r2SCAN run on Mo3S2Te4 (P3m1), at 3 GPa finished: theoretical band gap Eg = 0.00 eV
HSE06 run on LaScF6 (Fm-3m) finished: theoretical band gap Eg = 9.30 eV
r2SCAN run on orthorhombic ZnCoHf (Cmcm) finished: theoretical band gap Eg = 0.00 eV
HSE06 run on orthorhombic Ga5Cd3Mg (Fmm2) finished: theoretical band gap Eg = 0.00 eV
r2SCAN run on tetragonal In4Rh5Sc (P4/mmm) finished: theoretical band gap Eg = 0.00 eV
HSE06 run on La3Mo2O10 (P1) finished: theoretical band gap Eg = 1.50 eV
HSE06 run on monoclinic HgCu2SiSeS2Te (Cm) finished: theoretical band gap Eg = 1.18 eV
PBEsol run on orthorhombic Ga2Tl2Se3S (Fmm2) finished: theoretical band gap Eg = 0.30 eV
HSE06 run on Ca2Ru0.5Sb1.5O7 (Fd-3m), random-alloy phase finished: theoretical band gap Eg = 0.82 eV
HSE06 run on monoclinic Bi16Al31VSb16 (C2) finished: theoretical band gap Eg = 1.19 eV
r2SCAN run on tetragonal SnZrDy (P4/nmm) (remark: 4f levels left out) finished: theoretical band gap Eg = 0.00 eV
HSE06 run on tetragonal Pd5Ni2 (I4/mmm) finished: theoretical band gap Eg = 0.00 eV
HSE06 run on FeSc3O6 (R-3) finished: theoretical band gap Eg = 3.73 eV
HSE06 run on HgCdHf2O6 (R3) finished: theoretical band gap Eg = 3.44 eV
HSE06 run on ZrICl2 (Cmcm) finished: theoretical band gap Eg = 0.88 eV
HSE06 run on monoclinic LaKP2Se6 (P21/c) finished: theoretical band gap Eg = 2.99 eV